1. SSc2Se2 (Immm): r²SCAN volume of the conventional unit cell (Z = 2) 232.8 Å³, volume per atom 23.28 Å³
2. Ag2CdGeS2Se2 (Fmm2): HSE06 volume of the conventional unit cell (32 atoms) 796.5 Å³
3. Cd3ZnSe4 (cadmium zinc selenide) (I-42m): WC volume of the conventional unit cell 423.7 Å³, number of atoms in the cell 16, volume per atom 26.48 Å³
4. Y-Zn-Al-In compound Y6Zn2Al3In (I4mm): r²SCAN volume of the conventional unit cell 568.3 Å³, number of formula units Z 2
5. Ca2PdH6 (I4/mmm): r²SCAN volume of the conventional unit cell (Z = 2) 178.9 Å³
6. GaHF4 (P21/c): r2SCAN+rVV10 volume of the conventional unit cell 606.0 Å³, number of atoms in the cell 60, volume per atom 10.10 Å³
7. Li2CdSiO4 (I-42m): r²SCAN volume of the conventional unit cell (16 atoms) 171.5 Å³, volume per atom 10.72 Å³
8. MgAuN (magnesium gold nitride) (F-43m): PET-OMat-S (machine-learned potential) volume of the conventional unit cell (Z = 4) 174.0 Å³
9. NiAs-type vanadium monophosphide: GGA-PBEsol volume of the conventional unit cell (Z = 2) 51.99 Å³
10. copper(I) tetrathiophosphate (Pm): r²SCAN volume of the conventional unit cell 139.5 Å³, number of formula units Z 1
11. Cl2CrO (Immm): r2SCAN+U volume of the conventional unit cell (Z = 2) 149.8 Å³
12. In7P5As2 (R3m): SevenNet-0 (machine-learned potential) volume of the conventional unit cell (hexagonal axes, 42 atoms) 1145 Å³
13. F2N2O6Ti (P-3m1): SevenNet-0+D3(BJ) (machine-learned potential) volume of the conventional unit cell (11 atoms) 129.2 Å³
14. ScAlBN3 (P-3m1): r²SCAN volume of the conventional unit cell 123.9 Å³, number of atoms in the cell 12
15. Ni-Cu compound Ni4Cu3 (I4/mmm): EAM (force field) volume of the conventional unit cell (Z = 2) 158.1 Å³, volume per atom 11.29 Å³
16. Ti5Pb (Cmmm): r²SCAN volume of the conventional unit cell 218.5 Å³, number of formula units Z 2, volume per atom 18.21 Å³
17. RbSiTe2 (I4/mcm): PET-OMat-S (machine-learned potential) volume of the conventional unit cell (Z = 4) 566.4 Å³
18. Ga2Te3 (Imm2): r²SCAN volume of the conventional unit cell (10 atoms) 322.8 Å³, volume per atom 32.28 Å³
19. Pt-Ni-Cu-Al compound Pt2NiCuAl6 (Cm): SevenNet-0 (machine-learned potential) volume of the conventional unit cell 308.6 Å³, number of formula units Z 2, volume per atom 15.43 Å³
20. In2PSb (P3m1): GGA-PBEsol volume of the conventional unit cell 119.3 Å³, number of atoms in the cell 4
21. La-Au compound LaAu3 (P6_3/mmc): HSE06 volume of the conventional unit cell (8 atoms) 181.4 Å³
22. Zr-Au-In compound Zr2AuIn2 (P4_2/mmc): r²SCAN volume of the conventional unit cell (Z = 4) 451.4 Å³
23. Ca-Sc-Pt compound CaSc2Pt2 (I4/mmm): r²SCAN volume of the conventional unit cell 224.0 Å³, number of formula units Z 2
24. La3GdPt4Bi4 (P-43m): MACE-MPA-0 (machine-learned potential) volume of the conventional unit cell 328.7 Å³, number of formula units Z 1
25. BaSr2Ti3O9 (barium strontium titanium oxide) (P-3m1): rigid-ion Morse (force field) volume of the conventional unit cell (Z = 1) 184.9 Å³, volume per atom 12.33 Å³
26. K3Rb3S2Se3Te (R3): HSE06 volume of the conventional unit cell (hexagonal axes) 1359 Å³, number of formula units Z 3, volume per atom 37.74 Å³
27. Hf-Mg compound HfMg (P-6m2): PET-OMat-S (machine-learned potential) volume of the conventional unit cell 44.09 Å³, number of formula units Z 1, volume per atom 22.04 Å³
28. Ba3NiNb2O9 (P-3m1): r2SCAN+U volume of the conventional unit cell 204.0 Å³, number of formula units Z 1, volume per atom 13.60 Å³
29. La-Rh-Au compound La3RhAu2 (C2/m): r²SCAN volume of the conventional unit cell 682.6 Å³, number of atoms in the cell 24, volume per atom 28.44 Å³
30. Mn-Fe-Pt-Ni compound MnFePtNi (Pmmm): PET-OMat-S (machine-learned potential) volume of the conventional unit cell (Z = 1) 51.74 Å³
31. C6H5NO3 (P2_1/m): HSE06+D3 volume of the conventional unit cell (Z = 2) 296.1 Å³, volume per atom 9.870 Å³
32. Sb4S3Se3 (P2/m): PBE+D3(BJ) volume of the conventional unit cell (10 atoms) 256.9 Å³